First-principles data

[r²SCAN] Sr2CaSn9 in #123: volume of the conventional unit cell = 334.2 Å³, number of atoms in the cell = 12, volume per atom = 27.85 Å³
[GFN1-xTB (tight binding)] Ge15C in #38: conventional cell volume (Z = 2) = 727.0 Å³, volume per atom = 22.72 Å³
[r²SCAN] RbLiMgO2 in #12: unit cell volume = 277.8 Å³, number of atoms in the cell = 20
[r²SCAN] MgHfCoRh in #216: volume of the conventional unit cell (16 atoms) = 244.8 Å³
[r²SCAN] Na6MnTe4 in P63mc: cell volume (Z = 2) = 672.3 Å³
[GGA-PBE] scheelite-type CaMoO4: volume of the unit cell = 323.8 Å³, number of atoms in the cell = 24, volume per atom = 13.49 Å³
[r2SCAN+D3(BJ)-ATM] Zn6S5Se in #21: cell volume V = 476.2 Å³, number of atoms in the cell = 24
[GGA-PBEsol] Na4AuTl3 in #115 (remark: doubtful: it relaxed to a cell whose proportions differ from the given one's by over 8%): unit cell volume (Z = 1) = 192.7 Å³
[RPBE] In2GaAlO6 in #187: cell volume = 119.8 Å³, number of atoms in the cell = 10, volume per atom = 11.98 Å³
[GGA-PBEsol] Li2NaGa2 in #139: unit cell volume = 206.7 Å³, number of formula units Z = 2
[LDA] hcp Re in #194: unit cell volume (2 atoms) = 28.69 Å³
[r²SCAN] ZnGeTeO6 in #149: conventional cell volume = 97.02 Å³, number of formula units Z = 1
[r2SCAN+U] MgGaCrO4 in #91: unit cell volume (28 atoms) = 283.1 Å³
[PET-MAD-S 1.6+D3(BJ) (machine-learned potential)] In8P3Sb5 in #8: unit cell volume = 983.8 Å³, number of atoms in the cell = 32
[LAK] CaRh2GaSi in #107: conventional cell volume = 179.8 Å³, number of formula units Z = 2, volume per atom = 17.98 Å³
[r2SCAN+rVV10] RuSi2 in #225: cell volume V = 179.2 Å³, number of formula units Z = 4
[r²SCAN] hexagonal La(OH)3: unit cell volume = 142.8 Å³, number of formula units Z = 2, volume per atom = 10.20 Å³
[r²SCAN] Cd3Sb2O6 in #2: unit-cell volume = 177.3 Å³, number of atoms in the cell = 11, volume per atom = 16.12 Å³
[PET-OMat-S (machine-learned potential)] InAlO3 in R3m: volume of the conventional unit cell (hexagonal axes) = 168.6 Å³, number of atoms in the cell = 15
[MS2] AlYZn4 in #191: unit cell volume = 102.3 Å³, number of formula units Z = 1
[r²SCAN] Cd2Mg2SeTe3 in #156: cell volume V = 261.3 Å³, number of formula units Z = 1, volume per atom = 32.66 Å³
[HSE12s] Si2GeC in #115: unit cell volume (Z = 1) = 59.85 Å³
[GGA-PBEsol] YNbSe4 in P-4m2: cell volume (6 atoms) = 141.7 Å³, volume per atom = 23.61 Å³
[MACE-MPA-0 (machine-learned potential)] SrAu2In in #194: cell volume V = 202.8 Å³, number of atoms in the cell = 8